According to the RPA on formation and cohesion (on r2SCAN's orbitals), ScNi2Al2Si (Cmcm, orthorhombic) has a RPA-calculated E_form of -0.61 eV/atom and a cohesive energy in the random-phase approximation of 4.50 eV/atom.